{"compound": "tetragonal intermetallic Y2PdPt", "space_group": "P4/mmm", "method": "r2SCAN", "unit cell volume [Å³]": 84.88, "number of formula units Z": 1}
{"compound": "orthorhombic aluminum gallium nitride AlGa2N3", "space_group": "Cmc2_1", "method": "r2SCAN", "volume of the unit cell (Z = 4) [Å³]": 265.9, "volume per atom [Å³]": 11.08}
{"compound": "trigonal Zr2NS", "space_group": "P-3m1", "method": "r2SCAN+rVV10", "cell volume (Z = 1) [Å³]": 59.28, "volume per atom [Å³]": 14.82}
{"compound": "orthorhombic Ga2BN2P", "space_group": "Imm2", "method": "HSE06", "volume of the unit cell [Å³]": 138.7, "number of atoms in the cell": 12}
{"compound": "tetragonal Ca3Co2O5Br2", "space_group": "I4/mmm", "method": "r2SCAN+rVV10", "volume of the conventional unit cell (Z = 2) [Å³]": 364.1}
{"compound": "monoclinic indium gallium aluminum antimonide In2GaAl3Sb6", "space_group": "Cm", "method": "LDA", "conventional cell volume [Å³]": 724.0, "number of formula units Z": 2}
{"compound": "orthorhombic ordered Mg3Ta0.5Nb0.5N3", "space_group": "Amm2", "method": "r2SCAN", "conventional cell volume (28 atoms) [Å³]": 367.0}
{"compound": "orthorhombic intermetallic YCoAl2", "space_group": "Cmcm", "method": "r2SCAN+SOC", "cell volume (Z = 4) [Å³]": 282.5}
{"compound": "cubic Cs3AlF6", "space_group": "Fm-3m", "method": "PBEsol", "unit cell volume [Å³]": 783.5, "number of atoms in the cell": 40}
{"compound": "rhombohedral lithium tin sulfide LiSnS2", "space_group": "R-3m", "method": "r2SCAN", "unit cell volume (hexagonal axes, 12 atoms) [Å³]": 233.4}
{"compound": "monoclinic Pd3NiGe2Si2", "space_group": "Pm", "method": "PBE", "conventional cell volume (8 atoms) [Å³]": 121.3}
{"compound": "orthorhombic mercury iron fluoride HgFeF5", "space_group": "Immm", "method": "r2SCAN", "unit cell volume [Å³]": 211.4, "number of atoms in the cell": 14}
{"compound": "Co2PO4", "space_group": "I-42d", "method": "r2SCAN", "unit cell volume [Å³]": 311.6, "number of formula units Z": 4}
{"compound": "trigonal manganese thorium oxide Mn2ThO6", "space_group": "P-31m", "method": "r2SCAN+U", "cell volume (9 atoms) [Å³]": 106.4, "volume per atom [Å³]": 11.82}
{"compound": "LaNiGa3", "space_group": "I4mm", "method": "AM05", "unit cell volume [Å³]": 182.6, "number of atoms in the cell": 10, "volume per atom [Å³]": 18.26}
{"compound": "rhombohedral HgMg4SSe4", "space_group": "R3m", "method": "SOGGA", "cell volume V (hexagonal axes) [Å³]": 773.4, "number of formula units Z": 3}
{"compound": "orthorhombic Ag2ZnSiS2Te2", "space_group": "Fmm2", "method": "HSE06", "unit-cell volume (Z = 4) [Å³]": 813.5}
{"compound": "V6CrFe", "space_group": "C2/m", "method": "r2SCAN", "cell volume [Å³]": 205.1, "number of formula units Z": 2}
{"compound": "tetragonal intermetallic LaYAgAl", "space_group": "P4mm", "method": "r2SCAN", "cell volume (4 atoms) [Å³]": 102.4, "volume per atom [Å³]": 25.60}
{"compound": "Li2SrPbN2", "space_group": "Fmmm", "method": "PET-OMat-S (machine-learned potential)", "unit cell volume [Å³]": 852.3, "number of atoms in the cell": 48}
{"compound": "cubic Co22B6Sb", "space_group": "Fm-3m", "method": "r2SCAN", "volume of the unit cell [Å³]": 1148, "number of atoms in the cell": 116, "volume per atom [Å³]": 9.900}
{"compound": "orthorhombic intermetallic PtCu5", "space_group": "Cmmm", "method": "r2SCAN", "unit cell volume (12 atoms) [Å³]": 145.9}
{"compound": "orthorhombic K4HfCO6", "space_group": "Imm2", "method": "r2SCAN", "cell volume V (24 atoms) [Å³]": 421.4}
{"compound": "Pb3SiCl2", "space_group": "C2/m", "method": "PBEsol", "remark": "doubtful: it relaxed to a cell whose proportions differ from the given one's by over 8%", "unit cell volume [Å³]": 344.2, "number of atoms in the cell": 12}
{"compound": "trigonal GeGaAsTe", "space_group": "P3m1", "method": "rev-vdW-DF2", "unit cell volume (4 atoms) [Å³]": 106.3}
{"compound": "hexagonal intermetallic PrEu", "space_group": "P-6m2", "method": "r2SCAN", "volume of the unit cell (2 atoms) [Å³]": 76.46, "volume per atom [Å³]": 38.23}
{"compound": "trigonal KFe2SbO5", "space_group": "P3", "method": "r2SCAN+U", "unit cell volume [Å³]": 276.5, "number of formula units Z": 2, "volume per atom [Å³]": 15.36}
{"compound": "Pd4Cu2Ag3", "space_group": "C2/m", "method": "r2SCAN", "cell volume V (18 atoms) [Å³]": 269.3, "volume per atom [Å³]": 14.96}
{"compound": "siderite (FeCO3)", "method": "PBE", "remark": "not the ground state", "unit-cell volume (hexagonal axes) [Å³]": 297.0, "number of atoms in the cell": 30}
{"compound": "LuAlO3", "space_group": "R3m", "method": "SCAN", "unit cell volume (hexagonal axes) [Å³]": 168.9, "number of atoms in the cell": 15, "volume per atom [Å³]": 11.26}
{"compound": "tetragonal CsCl2F", "space_group": "P4/mmm", "method": "r2SCAN+rVV10", "volume of the unit cell (4 atoms) [Å³]": 117.8, "volume per atom [Å³]": 29.46}
{"compound": "orthorhombic Mg2GeSe4", "space_group": "Pnma", "method": "r2SCAN+D4", "unit cell volume (28 atoms) [Å³]": 663.0}